[HSE06] Tl5Te3 (I4/mcm): calculated band gap with spin-orbit coupling = 0.00 eV; vs experiment: band gap 0 eV (body-centered tetragonal, a metal, no gap)
[r2SCAN] Rb2CaIrO6 (Fm-3m): calculated band gap with spin-orbit coupling = 0.00 eV
[HSE06] Ag2SbAsSe4 (Imma): calculated band gap with spin-orbit coupling = 0.00 eV
[r2SCAN] PtAg3 (P4/mmm): calculated band gap with spin-orbit coupling = 0.00 eV
[HSE06] Ba4SrSn5O15 (P4/mmm): calculated band gap with spin-orbit coupling = 2.69 eV
[HSE06] ordered Rb0.25K0.75TlCl2 (R-3m): calculated band gap with spin-orbit coupling = 4.29 eV
[HSE06] Zr0.1Hf0.9O2 (P21/c), random alloy: calculated band gap with spin-orbit coupling = 5.58 eV, calculated least direct gap = 5.65 eV, calculated gap bowing = 0.61 eV
[HSE06] Pb4HfTi3O12 (I4mm): calculated band gap with spin-orbit coupling = 3.25 eV